Calculated properties

| Compound | Symmetry | Functional | Result |
|---|---|---|---|
| Ge1 Nd2 O5 | #14 | DFT (r2SCAN) | conventional cell volume 464.6 Å³; number of atoms in the cell 32 |
| Ba1 Ni1 O3 | #185 | DFT (r2SCAN) | conventional cell volume (Z = 6) 397.5 Å³; volume per atom 13.25 Å³ |
| Cu3 Ni1 Pt2 | #12 | PET-OMat-S (machine-learned potential) | conventional cell volume 156.3 Å³; number of formula units Z 2 |
| Ba4 S1 Se3 | #221 | DFT (PBEsol) | conventional cell volume 275.6 Å³; number of formula units Z 1 |